First-principles data

| formula | symmetry | method | result |
|---|---|---|---|
| Ga2PAs | P-4m2 | DFT (LDA) | volume of the unit cell 166.7 Å³; number of formula units Z 2 |
| SbGaTe3 | P21/m | r2SCAN+rVV10 | unit cell volume (10 atoms) 323.1 Å³ |
| Hg4Zn3Se2Te5 | No. 160 | BEEF-vdW | conventional cell volume (hexagonal axes, 42 atoms) 1382 Å³ |
| In3AlNP3 | No. 8 | MACE-MPA-0 (machine-learned potential) | volume of the conventional unit cell (16 atoms) 342.9 Å³ |
| ordered In0.8Ga0.2Sb | No. 44 | hybrid DFT (HSE06) | conventional cell volume (20 atoms) 675.7 Å³ |
| BaGaPO | P3m1 | DFT-PBEsol | unit cell volume 85.68 Å³; number of atoms in the cell 4; volume per atom 21.42 Å³ |
| ordered LiIn0.5Ga0.5 | No. 194 | DFT (r2SCAN) | unit cell volume 154.2 Å³; number of atoms in the cell 8 |
| CuAl2S4 | No. 160 | vdW-DF-cx | unit cell volume (hexagonal axes) 395.0 Å³; number of atoms in the cell 21 |
| Na3CrO4 | No. 121 | DFT (r2SCAN) | unit cell volume (Z = 2) 232.7 Å³; volume per atom 14.54 Å³ |
| Y2CuTe | No. 63 | PET-OMat-S (machine-learned potential) | unit cell volume (Z = 4) 409.2 Å³ |
| Ca10Si3O12(SO4)3F2 | No. 174 | DFT (r2SCAN) | cell volume (42 atoms) 530.0 Å³ |
| Co5Al2Te3 | No. 11 | r2SCAN+rVV10 | unit cell volume (20 atoms) 340.2 Å³ |
| Al3GaPSb3 | Amm2 | DFT (r2SCAN) | volume of the conventional unit cell (16 atoms) 432.2 Å³ |
| RhOF | Pmn21 | DFT (r2SCAN) | conventional cell volume (Z = 2) 66.78 Å³ |
| Co2As (dicobalt arsenide) | No. 38 | DFT (r2SCAN) | unit-cell volume (Z = 6) 218.0 Å³; volume per atom 12.11 Å³ |
| Ba2WPN5 | No. 62 | DFT (r2SCAN) | volume of the unit cell (36 atoms) 671.4 Å³ |